compound	space group	method	result
CaZnSi (calcium zinc silicide)	P6₃/mmc	DFT (r2SCAN)	electron phonon coupling lambda 0.14; three lowest branches share of lambda 23 %; superconducting temperature 0.00 K; superconducting temperature anisotropic 0.00 K; Sommerfeld coefficient with phonon enhancement 1.2 mJ/(K² mol of formula units); states of both spins at Fermi level 0.15 per eV per atom
La₅Al₂Ge₂ (lanthanum aluminum germanide)	Cmce	DFT (r2SCAN)	absorption of a small sphere in water (400 to 700 nm) 19 μm²/μm³; absorption of a small sphere in water (700 to 1350 nm) 6.3 μm²/μm³
nabimusaite (KCa₁₂Si₄O₂₆S₂F)	-	hybrid DFT (HSE06)	calculated band gap 6.01 eV
CaFe₃F₉ (calcium iron fluoride)	P2₁/m	r2SCAN+U	shear modulus 30.1 GPa; Young's modulus 79.0 GPa; Poisson ratio 0.31; density 3.78 g/cm³; hydrostatic bulk modulus 70.2 GPa; universal anisotropy index 1.3
Lu₃ScO₆ (lutetium scandium oxide)	R3̄	DFT (r2SCAN)	rms displacement along one axis at 0 K (Lu) 0.028 Å; rms displacement along one axis at 0 K (Sc) 0.039 Å; rms displacement along one axis at 0 K (O) 0.053 Å
Sc-Au-Zn-In compound Sc₂Au₄ZnIn	R3̄m	DFT (r2SCAN)	elastic constant (C11) 164 GPa; elastic constant (C12) 102 GPa; elastic constant (C13) 85.9 GPa; elastic constant (C33) 178 GPa; elastic constant (C44) 20.7 GPa; elastic constant (C14) -14.1 GPa
CrMn2Ru	Fm-3m	MACE-MPA-0 (machine-learned potential)	shear modulus (Hill average) 64.58 GPa; Young's modulus (Hill average) 170.2 GPa; elastic constant C11 207.4 GPa; elastic constant C12 129.7 GPa; elastic constant C44 90.79 GPa; Poisson's ratio (Hill average) 0.318
BN on WSSe	-	HSE06 with r2SCAN's spin-orbit shift	calculated lower sheet's gap 1.90 eV; calculated upper sheet's gap 5.65 eV